{"formula": "vacancy-ordered double perovskite rubidium chloroplatinate", "xc": "DFT-PBEsol", "theoretical band gap [eV]": 1.77}
{"formula": "InI (indium monoiodide)", "case": "isolated sheet, -0.5% uniaxial strain in its plane, at right angles to a shortest lattice vector", "xc": "DFT-PBE", "theoretical band gap [eV]": 2.10}
{"formula": "ZnAu2Br3Cl", "sg": "No. 46", "xc": "r²SCAN+rVV10", "theoretical band gap [eV]": 2.77}
{"formula": "NaFe4S2", "sg": "No. 136", "xc": "DFT-r2SCAN", "theoretical band gap [eV]": 0.00}
{"formula": "PbBrF", "sg": "P4/nmm", "xc": "DFT-HSE06", "theoretical band gap [eV]": 3.56}
{"formula": "CuAl2S4", "case": "isolated sheet, two layers, parallel, S over S", "xc": "PBEsol+D3(BJ)", "theoretical band gap [eV]": 0.00}
{"formula": "tetragonal zirconium oxide", "case": "+3% biaxial strain in the (001) plane, other dimensions held", "xc": "DFT (LDA)", "theoretical band gap [eV]": 3.43, "lab value": "unstrained ZrO2 (tetragonal, P42/nmc): band gap = 5.8 eV"}
{"formula": "Mn(SeO3)2 (manganese(IV) selenite)", "sg": "No. 14", "xc": "r²SCAN+U", "theoretical band gap [eV]": 2.01}
{"formula": "ScCa2TaO6", "sg": "No. 25", "case": "on the lattice of ScPb2TaO6", "xc": "DFT-HSE06", "theoretical band gap [eV]": 4.20}
{"formula": "AgBiSCl2", "sg": "No. 63", "xc": "DFT-HSE06", "theoretical band gap [eV]": 1.97}
{"formula": "ScInN2", "sg": "No. 123", "case": "(110) surface, 9.1 Å film", "xc": "DFT-PBE", "remark": "doubtful: the gap is so narrow that the bands may be crossed or inverted", "theoretical band gap [eV]": 0.12}
{"formula": "MnAuSb", "sg": "No. 129", "xc": "DFT-r2SCAN", "theoretical band gap [eV]": 0.00}